{"compound": "CuPtRhTa", "space_group": "I-4m2, tetragonal", "method": "r2SCAN meta-GGA", "Re ε_r at 633 nm wavelength": 10, "Im(ε) at 633 nm": 22}
{"compound": "Sn2InPt2PdY3", "space_group": "Amm2, orthorhombic", "method": "r2SCAN meta-GGA", "colour parameter L*": 75, "CIELAB a* (+ red, − green)": 4, "CIE b*": 3, "CIELAB chroma C*": 5}
{"compound": "wurtzite indium(III) antimonide", "system": "[0001], [1-100] shear strain component = +4.5%", "method": "PBEsol+D3(BJ)", "remark": "doubtful: differences from other cells or methods may come from unequal k-meshes, smearings or other settings", "min. optical phonon freq. at Γ (imag. as negative) [1/cm]": 22.61}
{"compound": "Y2Zn5Sn", "space_group": "Cmcm", "method": "r2SCAN meta-GGA", "g(E_F) [per eV per atom]": 0.34}
{"compound": "PdSrBaO3", "space_group": "Imm2, orthorhombic", "method": "r2SCAN meta-GGA", "Sr NQCC (absolute value) [MHz]": 25.9, "maximum strontium nuclear quadrupole resonance (NQR) frequency [MHz]": 4.12}
{"compound": "Si3As16", "space_group": "I-42d, tetragonal", "method": "r2SCAN meta-GGA", "calculated density [g/cm³]": 2.23, "E_coh [eV atom⁻¹]": 3.15}
{"compound": "laurionite-type lead iodide hydroxide", "method": "r2SCAN meta-GGA", "calculated electronic band gap [eV]": 3.24}
{"compound": "Ca2IrPdSn4", "space_group": "Amm2", "method": "r2SCAN meta-GGA", "(ρλ)_max (worst transport axis) [×10⁻¹⁶ Ω m²]": 23.6}
{"compound": "Sc4Sb3Se", "space_group": "Cmmm, orthorhombic", "method": "r2SCAN meta-GGA", "plasma energy ħω_p [eV]": 3.5, "⟨v_F²⟩^(1/2) [×10⁶ m/s]": 0.62, "ħω_ln [meV]": 19, "root-mean-square phonon energy ħω_2 weighted by electron–phonon coupling [meV]": 21, "Eliashberg function moment 2∫ω α²F(ω) dω [meV²]": 85, "phonon energy at which the cumulative electron-phonon coupling λ(ω) reaches half its total [meV]": 22}
{"compound": "Nb2Ti2SrO6", "space_group": "P4/mmm, tetragonal", "method": "r2SCAN meta-GGA", "formation energy from the elements [eV atom⁻¹]": -2.87}
{"compound": "V2BaK4S8", "space_group": "Ibam, orthorhombic", "method": "r²SCAN+rVV10", "conduction-band effective mass [m₀]": 4.60}
{"compound": "BaCaZr2O6", "space_group": "Imm2", "method": "r2SCAN meta-GGA", "atomic volume [Å3/atom]": 14.0}